Calculated properties

At the DFT (r2SCAN) level, YCu4Zn (P-6m2) shows a net moment of 0.0 μB per atom.

According to r2SCAN+rVV10, Bi2GaSnTe6 (R-3m) has a net moment of 0.0 μB per atom.